Calculated properties

SrGeSe$_2$ in C2/c, No. 15; r2SCAN+rVV10; isochoric specific heat at 298 K 0.304 J/(g K)